DFT results

Compound & Symmetry & Theory & Remark & Result \\
\hline
La$_2$Mn$_2$Ni$_{15}$ & R$\bar{3}$m, no. 166 & r²SCAN & - & magnetic moment 14.80 μB per formula unit \\
CaICl & C2/m & rev-vdW-DF2 & - & magnetic moment 0.00 μB per formula unit \\
LiEuN & P4$_2$/mmc, no. 131 & r²SCAN & - & total spin moment 7.00 μB per formula unit \\
AgBiI$_4$ & P2/m, no. 10 & r2SCAN+rVV10 & - & net moment 0.00 μB per formula unit \\
Tl$_2$CeP$_2$S$_7$ & P2$_1$/c, no. 14 & GGA-PBE & - & total spin moment 0.50 μB per formula unit \\
Cu5SeS4 & I4/mmm & r2SCAN+rVV10 & - & net moment per formula unit 0.00 μB \\
RbZn3As3 & Pm-3n & r2SCAN+rVV10 & - & total spin moment per formula unit 0.00 μB \\
MnCoTe & F$\bar{4}$3m, no. 216 & rMS-RPBEl & - & net magnetic moment 4.00 μB/formula unit \\
AsBrSr$_{2}$ & R$\bar{3}$m, #166 & GGA-PBE & - & net moment 0.00 μB/formula unit \\
NiGaO$_3$ & P2$_1$/m, no. 11 & r2SCAN+U & the magnetic order is undecided & magnetic moment 0.00 μB per formula unit \\
Ba2MnAlO5 & Imma & r²SCAN & another spin order may be lower & net moment 4.00 μB/formula unit \\
Hf$_3$NiPt$_2$ & C2/c, no. 15 & r²SCAN & - & magnetic moment 0.00 μB/formula unit \\
FeNiPt$_2$ & P$\bar{1}$, no. 2 & HSEsol & another spin order may be lower & total spin moment per formula unit 5.14 μB \\
FePt$_4$Ni$_4$ & I4/mmm, no. 139 & r²SCAN & - & magnetic moment 7.90 μB/formula unit \\
CrF$_3$ & R$\bar{3}$c, no. 167 & MS2 & in its own antiferromagnetic order & net magnetic moment 0.00 μB/formula unit \\
Ca$_4$Pb$_4$Mg$_4$W$_3$TeO$_{24}$ & P1, no. 1 & r2SCAN+rVV10 & - & net moment per formula unit 0.00 μB \\
LiRh4In3Ga2 & Cmmm & r²SCAN & - & magnetic moment 0.00 μB per formula unit \\
K4ZnPdS4 & Pccm & r²SCAN & - & magnetic moment 0.00 μB per formula unit \\
SnGeTe$_2$ & R3m, no. 160 & r2SCAN+rVV10 & - & net moment 0.00 μB per formula unit \\
VMnFeGa & P$\bar{4}$3m, no. 215 & LDA & doubtful: the result may owe much to the strain of another method's geometry; another spin order may be lower & magnetic moment per formula unit 0.95 μB \\
KFeTiO$_4$ & Pc, no. 7 & r2SCAN+U & - & magnetic moment 0.00 μB/formula unit \\
H$_{6}$K$_{2}$Mn & Fm$\bar{3}$m, #225 & LDA (VWN) & other calculations of this phase find no net moment & net magnetic moment 3.00 μB/formula unit \\
Zr10Pb3B16 & P3m1 & r²SCAN & - & net magnetic moment 0.00 μB per formula unit \\
Ru3Si & Fm-3m & GGA-PBEsol & - & net moment per formula unit 1.57 μB \\
Mn$_2$FeCo$_4$Ni$_5$ & Pmm2, no. 25 & BEEF-vdW & another spin order may be lower & total magnetic moment 15.88 μB per formula unit \\
CdGaSbTe & R3m, no. 160 & r²SCAN & - & magnetic moment 0.00 μB per formula unit \\
ErTlSeTe & R3m & HSE & another spin order may be lower & net moment 2.82 μB per formula unit \\
Sr$_2$CuO$_3$ & Immm, no. 71 & r²SCAN & - & net magnetic moment 0.00 μB per formula unit \\
MnCo2Pd & P4mm & r²SCAN & another spin order may be lower & total magnetic moment 7.80 μB/formula unit \\
TiV$_2$Ni$_6$ & Immm, no. 71 & r²SCAN & the magnetic order is undecided & total spin moment 0.00 μB/formula unit \\
YCr$_4$Al$_8$ & I4/mmm, no. 139 & GGA-PBE & - & net magnetic moment per formula unit 0.00 μB \\
NbVCo$_2$ & P4/mmm, no. 123 & N12 & - & magnetic moment per formula unit 0.26 μB \\